Zn2GeSiAs4 [I-42m, #121] | r²SCAN+rVV10 | total magnetic moment per formula unit: 0.00 μB
Ba3MnSb3 [Cmce] | PBE (remark: another spin order may be lower) | total magnetic moment per formula unit: 4.00 μB
barium indium tantalate [Fm-3m, #225] | r²SCAN+rVV10 | total magnetic moment per formula unit: 0.00 μB
CuCNO [Cmcm] | r²SCAN+rVV10 | total magnetic moment per formula unit: 0.00 μB